* ZnCdHgO3 (No. 12): LDA (remark: doubtful: it includes the strain energy of another functional's geometry) mixing energy relative to Cd2HgO3 and Zn2HgO3 in the R-3m structure 33.91 meV per atom